Simulation summary

We ran PET-OMAD-S (machine-learned potential) on orthorhombic Mg2SnTe3 (space group Immm) and found that its lowest Γ-point phonon frequency excluding acoustic modes (imaginary reported as negative) is 57.46 cm^-1, its average linear thermal expansion coefficient at 300 K is 22.58 10⁻⁶/K, its heat-capacity-weighted average of the mode Grüneisen parameters at 300 K is 2.165, its C_p at 300 K is 151.92 J/(mol K) and its entropy (298.15 K) is 262.86 J/(mol K).